[r2SCAN+rVV10] As1 Ba3 N1 [#194]: cell volume (10 atoms) = 298.0 Å³, volume per atom = 29.80 Å³
[MACE-MPA-0 (machine-learned potential)] Lu1 O14 Sc5 Ta2 [#5]: unit cell volume (Z = 2) = 528.9 Å³
[r2SCAN meta-GGA] hafnium diarsenide (HfAs2) [#62]: cell volume V = 225.6 Å³, number of formula units Z = 4
[DFT (PBEsol)] Cu2 Li1 P2 Y1 [#164]: conventional cell volume = 86.84 Å³, number of atoms in the cell = 6
[r2SCAN meta-GGA] Hf1 Nb1 P2 [#160]: conventional cell volume (hexagonal axes, Z = 3) = 204.4 Å³, volume per atom = 17.03 Å³
[r2SCAN meta-GGA] K2NaCa2TiSi7O19(OH) [P-1]: cell volume V = 882.6 Å³, number of atoms in the cell = 68, volume per atom = 12.98 Å³
[r2SCAN+rVV10] CaS·2H2O [#99]: conventional cell volume = 81.44 Å³, number of formula units Z = 1
[DFT (PBE)] Al1 Ga1 P2 [#156]: cell volume = 166.9 Å³, number of formula units Z = 2
[DFT (PBEsol)] Al8 Pd1 Pt3 [#221]: volume of the unit cell (Z = 1) = 204.5 Å³
[optPBE-vdW] Al6 Nb1 Ni4 Ta1 [#139]: unit cell volume = 328.8 Å³, number of formula units Z = 2, volume per atom = 13.70 Å³
[DFT (PBEsol)] layered LiNiO2 [R-3m]: unit cell volume (hexagonal axes) = 98.94 Å³, number of formula units Z = 3
[MACE-MPA-0 (machine-learned potential)] MoRh3Al2 [P4/mmm]: volume of the conventional unit cell = 83.37 Å³, number of formula units Z = 1, volume per atom = 13.89 Å³